Crystal, Symmetry, Functional, Result
Sr3AgSi2, Pnma, r2SCAN, Sr 4d partial density of states at the Fermi level per eV per Sr atom 0.38; Ag 4d partial density of states at the Fermi level per eV per Ag atom 0.16; Si 3p partial density of states at the Fermi level per eV per Si atom 1.29
hexagonal Al9 Ba1 Rh1, "P6_3/mmc, hexagonal", r2SCAN, Ba 5d partial density of states at the Fermi level per eV per Ba atom 0.37; Rh 4d partial density of states at the Fermi level per eV per Rh atom 0.22; Al 3p partial density of states at the Fermi level per eV per Al atom 0.28